Computed values

| Crystal | Symmetry | System | Method | Remark | Result | expt. |
|---|---|---|---|---|---|---|
| Ag3SF | R3 | - | DFT-r2SCAN | - | Frohlich constant for electrons 1.08; electron-polaron binding energy E_b 21 meV; polaron effective mass m*_p (electron) 0.36 mₑ; hole–LO-phonon Fröhlich coupling α_h 2.36; stabilisation energy of the hole polaron 46 meV; effective mass of the hole polaron 2.3 mₑ | - |
| Mn4SrRb2P4 | I4/mmm | transition: Néel | HSE06 fit to orders, Monte Carlo | - | Néel temperature from HSE06 energy mapping 566 K | - |
| NbCu2LaBa2O8 | I4/mcm | - | r2SCAN+U | - | D_calc 6.65 g cm⁻³; E_compound − E_competing phases -18 meV/atom | - |
| AcIO5 | C2/c | - | DFT-r2SCAN | - | E above hull 48 meV/atom; cohesive energy E_c 4.27 eV atom⁻¹; D_calc 6.35 g cm⁻³; spin-orbit-corrected formation energy per atom -1.543 eV atom⁻¹ | - |
| CoB(001) contact on hexagonal CdS(10-10) | - | - | r2SCAN+rVV10 with HSE06 band edges | this method failed a lab check: a barrier's change between two metals on one substrate | barrier height Φ_Bn 0.423 eV; barrier height Φ_Bp 1.77 eV | - |
| Li5Zn2Ni3In5O15 | Cm | - | harmonic phonons (r2SCAN, with PBEsol+U's Born charges) | - | ZPVE (r²SCAN) 58.8 meV/atom; upper limit of the r2SCAN phonon spectrum 647 1/cm; lowest phonon frequency at cell-doubling wave vectors from r2SCAN (negative values denote imaginary modes) 31 1/cm; first phonon band gap edge ratio from r2SCAN (upper/lower, 1 when there is no gap) 1; volumetric heat capacity at 298 K in the harmonic approximation (r2SCAN) 3.13 MJ/(m³·K) | - |
| Rb2KLiTe2 | Ibam | - | r2SCAN+rVV10 shifted to the HSE06 gap | - | long-wavelength refractive index 2.02; ε_∞ 4.07; RI at 589 nm 2.15; double refraction at long wavelengths 0.020; birefringence at 589 nm 0.033; Abbe coefficient 9.3 | - |
| InAuAg4 | Cmmm | - | DFT-r2SCAN | - | elastic constant C11 124 GPa; elastic constant C12 88.8 GPa; elastic constant C13 99.0 GPa; elastic constant C22 118 GPa; elastic constant C23 92.2 GPa; elastic constant C33 125 GPa | - |
| RhCoZnO4 | Imma | - | r2SCAN+U | - | number of 2p electrons per oxygen atom in filled states 5.0; occupied O 2p band center relative to the valence band maximum -4.86 eV | - |
| AgLaCaTe3 | Cmcm | - | MACE-MPA-0 (machine-learned potential) | - | ΔE_f -1.24 eV atom⁻¹ | - |
| Ti6GaAs2 | P-62m | - | DFT-r2SCAN | - | number of 3d electrons per titanium atom in filled states 3.0; occupied Ti 3d band centre relative to E_F -1.47 eV; number of 4s electrons per gallium atom in filled states 1.2; occupied Ga 4s band centre relative to E_F -7.01 eV; number of 4p electrons per gallium atom in filled states 2.7; occupied Ga 4p band centre relative to E_F -2.33 eV | - |
| Ruddlesden–Popper Ti2Sr3O7 | - | - | DFT-HSE06 | - | computed E_g^dir 3.73 eV; computed electronic band gap E_g with SOC included 3.44 eV | band gap 3.2 eV (layered perovskite) |
| NaCsAsH | P3m1 | - | DFT-r2SCAN | - | average electron effective mass 0.29 mₑ | - |
| In3ZnPt12 | P4/mmm | - | DFT-r2SCAN | - | unscreened plasma energy of the conduction electrons 4.73 eV; lowest principal unscreened plasma frequency 4.27 eV; first (lowest) plasmon energy 22.83 eV; total solar absorptance of an opaque surface 37 %; VLT (10 nm film) 13 %; spectral extent of optical hyperbolicity 0.00 eV | - |
| TiCu2Al on Si(111) | - | - | DFT-r2SCAN | - | energy per unit interface area 0.72 J m-2 | - |
| ordered CoPtGe0.5Si0.5 | P4mm | - | DFT-r2SCAN | - | color coordinate L* 77; a* value -3; b* value 3; CIELAB chroma 4 | - |
| AgSiBO4 | I-4 | T = 300 K | DFT-r2SCAN | - | lattice thermal conductivity κ_L of an individual 100 nm crystallite along the a axis 6.1 W/m·K; grain-interior phonon thermal conductivity parallel to b at 100 nm grain size 6.1 W/m·K; lattice thermal conductivity κ_L of an individual 100 nm crystallite along the c axis 4.7 W/m·K | - |
| Al4GeS7 | Pmn21 | T = 300 K | DFT-r2SCAN | - | κ_L 0.68 W/m·K; lattice thermal conductivity κ_pure of isotopically pure material 0.69 W/m·K; lattice thermal conductivity at a grain size of 100 nm 0.66 W/m·K; phononic thermal diffusivity 0.46 mm²/s; isochoric volumetric heat capacity 1.48 MJ/(m³ K); heat-capacity-weighted anharmonic phonon linewidth as a percentage of frequency 6.9 | - |
| Pb2SeI2 | R-3m | - | r2SCAN+rVV10 | - | average net Bader charge per Pb atom 0.97 e; average net Bader charge per Se atom -0.98 e; average net Bader charge per I atom -0.48 e | - |
| Y4C2SeS | P-6m2 | - | DFT-r2SCAN | - | occupied S 3p band center relative to the valence band maximum -3.53 eV | - |
| TiNa8P4 | Fd-3m | - | DFT-r2SCAN | - | volume per atom 23.1 Å^3/atom | - |
| Mg4Ag2In5 | P2/m | (100) surface, ending in In over In and In | DFT-r2SCAN | - | WF 4.10 eV | - |
| LiCa2IO6 | P21/c | - | DFT-r2SCAN | - | number of 5p electrons per iodine atom in filled states 1.4; occupied I 5p band center relative to the valence band maximum -5.63 eV; number of 2p electrons per oxygen atom in filled states 5.1; occupied O 2p band center relative to the valence band maximum -1.86 eV | - |
| ZrLaSbO6 | Pna21 | - | r2SCANh, of the electrons alone, at long wavelengths | - | optical refractive index 2.002; birefringence Δn 0.040 | - |